Calculations on the (001) face of zirconium aluminum sulfide Zr4Al2S (space group No. 12) with the study of adsorption in HSE06+D4 (starting from r²SCAN's structures) yield a hydrogen adsorption energy E_ads at the HSE06-D4 level of -1.55 eV.